First-principles data

Formula, Space group, Functional, Result
RbYHgTe3, #63, r2SCAN+rVV10 shifted to the HSE06 gap, computed offset of the absorption onset above the band gap 0.21 eV; direct optical absorption onset E_onset at 10 μm⁻¹ 2.79 eV; optical absorption coefficient for vertical transitions at a wavelength of 589 nm 4.2 per μm; limiting efficiency of a 0.5-micrometre-thick solar cell based on the direct absorption spectrum 24.2 %
LiLa2TcO6, #14, r2SCAN shifted to the HSE06 gap, computed offset of the absorption onset above the band gap 0.06 eV; direct optical absorption onset E_onset at 10 μm⁻¹ 1.62 eV; limiting efficiency of a 0.5-micrometre-thick solar cell based on the direct absorption spectrum 20.0 %
FrAuSe2, #127, r2SCAN+rVV10 shifted to the HSE06 gap, computed offset of the absorption onset above the band gap 0.49 eV; direct optical absorption onset E_onset at 10 μm⁻¹ 2.50 eV; optical absorption coefficient for vertical transitions at a wavelength of 589 nm 1.2 per μm; limiting efficiency of a 0.5-micrometre-thick solar cell based on the direct absorption spectrum 15.0 %
AsCl11, #2, r2SCAN+rVV10 shifted to the HSE06 gap, computed offset of the absorption onset above the band gap 0.15 eV; direct optical absorption onset E_onset at 10 μm⁻¹ 3.20 eV; optical absorption coefficient for vertical transitions at a wavelength of 589 nm 0.00 per μm; limiting efficiency of a 0.5-micrometre-thick solar cell based on the direct absorption spectrum 9.7 %